Calculated properties

- FeCo$_6$Ni$_5$ (P3m1): EAM (force field) unit cell volume 133.2 Å³, number of formula units Z 1
- Ti2VPd12 (I4/m): GGA-PBEsol cell volume V (30 atoms) 434.8 Å³